r2SCAN meta-GGA predicts that VFe2Rh5 (space group No. 55) has a net magnetic moment of 1.1 μB per atom. r2SCAN meta-GGA gives Cs3Al2F9 (space group No. 194) a mean electron effective mass of 0.49 electron masses. DFT (PBEsol) predicts that SrTe3 (space group No. 113) has a bulk modulus of 37 GPa. MN12-SX predicts that UAsSe (space group No. 129) has a largest spin moment on one atom of 2.622 μB. In the lab, it shows an ordered moment of 1.36 μB (for U, neutron diffraction). r2SCAN+rVV10 shifted to the HSE06 gap gives Rb3YSc2Te6 (space group No. 12) a refractive index at 589 nm (perpendicular to the ab plane) of 2.64, a refractive index at 589 nm (along b) of 3.04 and a refractive index at 589 nm (along a) of 3.04. r2SCAN meta-GGA gives PdPt7Si2 (space group I4/mmm) a bulk modulus of 232 GPa. HSE06 hybrid DFT gives the (001) surface of Au3CuIn (space group P21/c) (8.3 Å film) a density of states within about 0.2 eV of the Fermi level of 0.305 states/eV per atom. r2SCAN+rVV10 gives an InS(010)/MgTe2(110) junction a work of separation of 0.675 J/m², a shortest distance across of 2.43 Å and an interface dipole of 0.949 eV. r2SCAN+rVV10 gives a Sn(100)/PbF2(110) stack (remark: this method failed a lab check: a work of adhesion's change between two substrates) a work of separation of 0.33 J/m², a work of adhesion (at most twice the metal's surface energy) of 0.33 J/m² and a contact angle of 116 degrees. r2SCAN meta-GGA gives AcNiPuS4 (space group No. 2) a sizes of spin moments (with spin-orbit coupling, Ni) of 0.98 μB and a sizes of spin moments (with spin-orbit coupling, Pu) of 4.34 μB. r2SCAN meta-GGA predicts that MgBeZn2Se4 (space group P3m1) has a hole mass (harmonic mean over directions) of 0.450 m_e. r2SCAN meta-GGA predicts that InGa5 (space group No. 65) has a field gradient Vzz (In) of 1.58 ×10²¹ V/m², a field gradient's asymmetry (In) of 0.91, a quadrupole coupling size (In) of 29.5 MHz and a highest NQR line (In) of 4.57 MHz. r2SCAN+rVV10 predicts that Ge5Te6 (space group No. 166) has an absorption of a small sphere in water (400 to 700 nm) of 7.2 μm²/μm³ and an absorption of a small sphere in water (700 to 1350 nm) of 3.0 μm²/μm³. r2SCAN meta-GGA gives U2TiS5 (space group No. 62) a mean Bader basin volume (U) of 19.4 Å³, a mean Bader basin volume (Ti) of 9.5 Å³ and a mean Bader basin volume (S) of 22.0 Å³. OFR2 predicts that Al2ZrO5 (space group No. 63) has a calculated smallest direct gap of 4.996 eV. r2SCAN+rVV10 gives Tl2ZnSnBr6 (space group No. 148) a calculated band gap of 1.9 eV. r2SCAN meta-GGA predicts that Ti5Co8Cu2In5 (space group No. 87) has a bulk modulus of 142 GPa. r2SCAN+rVV10 predicts that Cs3Rb2InCl6 (space group No. 12) has a volume of 37 Å³ per atom. G0W0 from r2SCAN gives NaScGeS4 (space group No. 12) (gap: G0W0, wavelength: 589, thickness: 500) a calculated band gap by G0W0 to which the spectrum is moved of 3.55 eV. r2SCAN meta-GGA gives Ti2MnNiPt2Al2 (space group No. 115) a plasma frequency of 3.03 eV, a rms Fermi velocity of 3.46 ×10⁵ m/s, a resistivity times mean free path of 19.3 ×10⁻¹⁶ Ω m², a lowest plasma frequency of 3.03 eV, a highest plasma frequency of 3.04 eV and a resistivity times mean free path along best axis of 18.8 ×10⁻¹⁶ Ω m². r2SCAN+D4 gives Y2C electride a largest atomic moment of 0.02 μB, a magnetisation of 0.05 T and a size of the spin polarisation at Fermi level of 5 %. r2SCAN meta-GGA gives Al2CrS4 (space group Fd-3m) a calculated band gap of 0.0 eV. r2SCAN with spin–orbit coupling predicts that holes in K2(OH)Br (space group P21/m) (remark: The holes are so heavy that they may hop rather than move in bands, which the calculation assumes) has a Seebeck coefficient at 600 K (doping 1e+18 per cm³) of 863 μV/K, a Seebeck coefficient at 600 K (doping 1e+19 per cm³) of 664 μV/K, a Seebeck coefficient at 600 K (doping 1e+20 per cm³) of 466 μV/K and a Seebeck coefficient at 600 K (doping 1e+21 per cm³) of 269 μV/K. r2SCAN with HSE06 band edges predicts that the Ge_{Cu} defect in Cu2GeS3 (space group No. 44) (under the most favorable growth conditions for the defect) (remark: further charges may be stable) has a formation energy with Fermi level at valence band top (charge +1) of 1.27 eV. r2SCAN meta-GGA gives pyrite-type ZnO2 an electron density of states mass of 10 m_e, an effective density of conduction states at 300 K of 8.3e+20 per cm³, a distance to the next conduction band of 0.36 eV, a hole mass of 1.2 m_e, a hole density of states mass of 2.8 m_e and an effective density of valence states at 300 K of 1.2e+20 per cm³. r2SCAN+rVV10 predicts that a TiSe(10-10)/MgCu2(100) junction has a work of separation of 1.55 J/m², a shortest distance across of 2.41 Å and a contact potential of -0.322 eV. r2SCAN meta-GGA predicts that Ca2InGa6 (space group No. 164) has a mean Bader basin volume (Ca) of 14.9 Å³, a mean Bader basin volume (In) of 25.1 Å³ and a mean Bader basin volume (Ga) of 21.9 Å³. r2SCAN meta-GGA gives Mg3TaIr4 (space group No. 123) a calculated band gap with spin-orbit coupling of 0.00 eV. r2SCAN meta-GGA gives La3Al2Sn3 (space group No. 63) a states at Fermi level with spin-orbit coupling of 0.49 per eV per atom. optPBE-vdW gives a two-dimensional crystal of ordered Hf0.8Zr0.2Se2 (biaxial strain ε_∥ = +3%) a hole mass (harmonic mean over directions) of 0.199 m_e. DFT (PBEsol) predicts that FeCo3Ni3B3 (space group No. 186) has a largest atomic moment of 1.56 μB, a magnetisation of 0.61 T, a size of the spin polarisation at Fermi level of 26 % and a lead of parallel spins over the best other order of 20 meV per magnetic atom. r2SCAN with hybrid band edges gives amorphous Zr0.6Hf0.4O2 on monolayer MoS2 (remark: a learned potential made the glass; this method failed its lab check) an electron barrier of 2.034 eV and a hole barrier of 1.511 eV.